cubic Co1 Ga1 Mn1 Rh1 (F-43m, cubic); r²SCAN; states at the Fermi level per eV per atom of its element (Mn 3d): 0.27; states at the Fermi level per eV per atom of its element (Co 3d): 0.29; states at the Fermi level per eV per atom of its element (Rh 4d): 0.25; states at the Fermi level per eV per atom of its element (Ga 4s): 0.024; states at the Fermi level per eV per atom of its element (Ga 4p): 0.14